Crystal & Space group & Case & Theory & Remark & Result \\
\hline
MgMo$_{2}$O$_{10}$P$_{2}$ & P1 & - & r2SCAN+U and HSE06 & signs depend on the cell's orientation & piezoelectric strain coefficient (d11) 0.1 pC/N; piezoelectric strain coefficient (d12) 0.2 pC/N; piezoelectric strain coefficient (d13) 1.1 pC/N; piezoelectric strain coefficient (d14) -0.7 pC/N; piezoelectric strain coefficient (d15) 0.7 pC/N; piezoelectric strain coefficient (d16) -2.6 pC/N \\
V$_{3}$O$_{5}$F & P-1 & - & r2SCAN+U & - & volume 10.3 Å³ per atom \\
pyrochlore Os$_{2}$KO$_{6}$ & - & - & DFT (r2SCAN) & - & electrons per atom (filled shells, K 3p) 6.0; band centre from the Fermi level (filled shells, K 3p) -13.70 eV; electrons per atom (filled shells, Os 5d) 5.2; band centre from the Fermi level (filled shells, Os 5d) -5.02 eV; electrons per atom (filled shells, O 2p) 4.8; band centre from the Fermi level (filled shells, O 2p) -4.52 eV \\
GaSnAgF$_{6}$ & P312 & -2% biaxial strain in the (11-20) plane & DFT (LDA) & - & volume 14.3 Å³ per atom \\
trigonal PtSe$_{2}$(0001) grown on hexagonal Be(0001) & - & - & r2SCAN+rVV10 & - & work of separation 0.452 J/m²; shortest distance across 2.31 Å; contact potential -0.485 eV \\
NbTa$_{3}$C$_{4}$ & Cmmm & - & DFT (r2SCAN) & - & unscreened plasma energy of free electrons 7.42 eV; least unscreened plasma energy over polarisations 7.18 eV; plasmonic quality −ε1/ε2 at 633 nm 0.89; sunlight absorbed by an opaque piece 32 %; daylight through a 10 nm film 46 %; mean interband ε2 from 800 to 2500 nm 16 \\
VSn$_{2}$Ba$_{3}$O$_{9}$ & C2/m & - & r2SCAN+U shifted to the HSE06 gap & - & refractive index at 589 nm (at 18° from b) 2.08; refractive index at 589 nm (at 38° from c) 2.08; refractive index at 589 nm (at 35° from a) 2.16 \\
AgInP2Se6 & P-31c & - & r2SCAN + spin-orbit coupling & The undoped crystal's own electrons and holes change the coefficient by 10 μV/K or more up to 10¹⁹ per cm³ at 900 K, and the second set's often at heavier doping and lower temperature too. Those values hang on the gap, and on giving electrons and holes the same relaxation time. r2SCAN usually makes a gap too narrow. HSE06 gives these bands a gap of 1.42 eV & undoped Seebeck coefficient (600 K) -612 μV/K; undoped Seebeck coefficient (900 K) -428 μV/K \\